Simulation summary

Formula & Space group & Theory & Result \\
\hline
Ge(TeO3)2 & P-3, no. 147 & HSE06+D3 & cell volume 134.2 Å³; number of formula units Z 1 \\
LiTaO2 & P63/mmc, no. 194 & LDA & unit cell volume (Z = 2) 73.39 Å³ \\
LuAcO3 & Pnma, no. 62 & r2SCAN & volume of the conventional unit cell (Z = 4) 306.6 Å³ \\
ThPbBr6 & P-31c, no. 163 & PBEsol & volume of the unit cell (16 atoms) 576.4 Å³; volume per atom 36.03 Å³ \\
Mg2Cd3S3Te2 & R3m, no. 160 & LDA & unit-cell volume (hexagonal axes, 30 atoms) 815.6 Å³ \\
ScFe5 & P6/mmm, no. 191 & PBE & cell volume V (6 atoms) 79.74 Å³; volume per atom 13.29 Å³ \\
As2Se3 & C2/m & HSE06+D3 & unit cell volume (20 atoms) 445.6 Å³ \\
Ba2MgH2S2 & I4/mmm, no. 139 & HSE06 & unit-cell volume (Z = 2) 302.7 Å³ \\